We ran r²SCAN on TiNiAs2 (Pnma) and found that its unscreened plasma energy of free electrons is 2.99 eV, its least unscreened plasma energy over polarisations is 2.36 eV, its lowest plasmon is 19.98 eV, its sunlight absorbed by an opaque piece is 46 %, its daylight through a 10 nm film is 25 % and its width of hyperbolic range is 0.00 eV. When ScMg2Pt3 (P4/mmm) is calculated with r²SCAN, the unscreened plasma energy of free electrons is 6.21 eV, the least unscreened plasma energy over polarisations is 4.28 eV, the lowest plasmon is 14.00 eV, the plasmonic quality −ε1/ε2 at 633 nm is 0.68, the sunlight absorbed by an opaque piece is 32 % and the daylight through a 10 nm film is 28 %. We ran r²SCAN on Dy2Au2Sn (P42/mnm) and found that its unscreened plasma energy of free electrons is 3.46 eV, its least unscreened plasma energy over polarisations is 2.86 eV, its lowest plasmon is 13.67 eV, its sunlight absorbed by an opaque piece is 38 %, its daylight through a 10 nm film is 20 % and its width of hyperbolic range is 0.00 eV. When Co2VAl (Fm-3m) is calculated with r²SCAN, the unscreened plasma energy of free electrons is 2.75 eV, the lowest plasmon is 17.47 eV, the sunlight absorbed by an opaque piece is 45 %, the daylight through a 10 nm film is 6 % and the mean interband ε2 from 800 to 2500 nm is 17. We ran r²SCAN on Ru2NiSi (P4/mmm) and found that its unscreened plasma energy of free electrons is 4.75 eV, its least unscreened plasma energy over polarisations is 4.68 eV, its lowest plasmon is 21.42 eV, its plasmonic quality −ε1/ε2 at 633 nm is 0.11, its sunlight absorbed by an opaque piece is 39 % and its daylight through a 10 nm film is 21 %. When Mg7Ag5In (Imm2) is calculated with r²SCAN, the unscreened plasma energy of free electrons is 4.27 eV, the least unscreened plasma energy over polarisations is 3.96 eV, the lowest plasmon is 9.49 eV, the plasmonic quality −ε1/ε2 at 633 nm is 1.7, the sunlight absorbed by an opaque piece is 17 % and the daylight through a 10 nm film is 23 %. We ran r²SCAN on BaCu2 (I41/amd) and found that its unscreened plasma energy of free electrons is 3.37 eV, its least unscreened plasma energy over polarisations is 3.17 eV, its lowest plasmon is 6.99 eV, its plasmonic quality −ε1/ε2 at 633 nm is 0.62, its sunlight absorbed by an opaque piece is 42 % and its daylight through a 10 nm film is 37 %. When La3Pt4Sn4 (Immm) is calculated with r²SCAN, the unscreened plasma energy of free electrons is 3.50 eV, the least unscreened plasma energy over polarisations is 2.63 eV, the lowest plasmon is 11.56 eV, the sunlight absorbed by an opaque piece is 49 %, the daylight through a 10 nm film is 40 % and the width of hyperbolic range is 0.00 eV. We ran r²SCAN on YFeBC (P4/nmm) and found that its unscreened plasma energy of free electrons is 3.43 eV, its least unscreened plasma energy over polarisations is 3.25 eV, its lowest plasmon is 18.34 eV, its sunlight absorbed by an opaque piece is 51 %, its daylight through a 10 nm film is 30 % and its width of hyperbolic range is 0.00 eV. We ran r²SCAN+rVV10 on nickel disulphide (R-3m) and found that its unscreened plasma energy of free electrons is 1.97 eV, its interband onset is 0.45 eV, its sunlight absorbed by an opaque piece is 50 %, its daylight through a 10 nm film is 23 % and its width of hyperbolic range is 0.00 eV. We ran r²SCAN+rVV10 on Th4OsRhTe2 (P2/m) and found that its unscreened plasma energy of free electrons is 3.05 eV, its least unscreened plasma energy over polarisations is 1.75 eV, its lowest plasmon is 14.47 eV, its sunlight absorbed by an opaque piece is 53 %, its daylight through a 10 nm film is 33 % and its width of hyperbolic range is 0.00 eV. When Sr3Y3MgSe8 (R-3m) is calculated with r²SCAN+rVV10, the unscreened plasma energy of free electrons is 2.40 eV, the least unscreened plasma energy over polarisations is 2.33 eV, the lowest plasmon is 1.00 eV, the width of clear window above plasmon is 2.15 eV, the sunlight absorbed by an opaque piece is 79 % and the daylight through a 10 nm film is 91 %. We ran r²SCAN on LaOs2Al2B (P4/mmm) and found that its unscreened plasma energy of free electrons is 2.81 eV, its least unscreened plasma energy over polarisations is 2.59 eV, its lowest plasmon is 15.09 eV, its sunlight absorbed by an opaque piece is 52 %, its daylight through a 10 nm film is 34 % and its width of hyperbolic range is 0.00 eV. We ran r²SCAN on Ca3AuZn2 (P4/mmm) and found that its unscreened plasma energy of free electrons is 5.86 eV, its least unscreened plasma energy over polarisations is 5.64 eV, its lowest plasmon is 11.56 eV, its plasmonic quality −ε1/ε2 at 633 nm is 1.6, its sunlight absorbed by an opaque piece is 28 % and its daylight through a 10 nm film is 56 %. We ran r²SCAN on TiFeRh4Zn2 (P4/mmm) and found that its unscreened plasma energy of free electrons is 3.22 eV, its least unscreened plasma energy over polarisations is 2.88 eV, its lowest plasmon is 13.55 eV, its sunlight absorbed by an opaque piece is 42 %, its daylight through a 10 nm film is 14 % and its width of hyperbolic range is 0.00 eV. We ran r²SCAN on VRh3Zn2 (Cmmm) and found that its unscreened plasma energy of free electrons is 2.23 eV, its least unscreened plasma energy over polarisations is 1.93 eV, its lowest plasmon is 13.30 eV, its sunlight absorbed by an opaque piece is 41 %, its daylight through a 10 nm film is 11 % and its width of hyperbolic range is 0.00 eV.